Crystal  Space group  Case  Theory  Surface ionisation energy [eV]
thorianite (ThO2)  -  (110) slab, terminated by ThO2 over ThO2, from the bulk band edges  r2SCAN meta-GGA  5.02
MgTlO6I  P312  (11-20) slab, 7.8 Å thin film  r2SCAN meta-GGA  7.59